Computed values

crystal; symmetry; case; functional; result
Sn2Ge3Se3Te2; R-3m; -; PET-MAD-S 1.6 (machine-learned potential); bulk modulus 51 GPa
AgBiF4; P4/mmm; (101) surface, ending in F over F and AgBi, from the bulk band edges; HSE06; surface ionization energy 7.59 eV